First-principles data

Mn3Sn in P63/mmc by SevenNet-l3i5 (machine-learned potential) => volume of the unit cell 114.1 Å³, number of formula units Z 2
Ga2AlInP3As in Cm by DFT-PBEsol => volume of the unit cell (16 atoms) 352.7 Å³
TlGeI<sub>3</sub> in Pnma by DFT-HSE06 => volume of the unit cell (20 atoms) 768.7 Å³
HgSc4As4Se in R3m by PET-OMAD-S+D3(BJ) (machine-learned potential) => volume of the unit cell (hexagonal axes) 803.5 Å³, number of atoms in the cell 30, volume per atom 26.78 Å³
Cs3Y2PuSe6 in C2/m by r2SCAN+rVV10 => volume of the unit cell (24 atoms) 781.4 Å³, volume per atom 32.56 Å³
Zr<sub>4</sub>SiC<sub>3</sub> in P6<sub>3</sub>/mmc by DFT (LDA) => volume of the unit cell (16 atoms) 225.0 Å³
WNb<sub>3</sub>C<sub>4</sub> in Pm-3m by r2SCAN+rVV10 => volume of the unit cell 87.60 Å³, number of formula units Z 1, volume per atom 10.95 Å³
Bi<sub>3</sub>AlPd<sub>12</sub> in P4/mmm by DFT-r2SCAN => volume of the unit cell (16 atoms) 264.6 Å³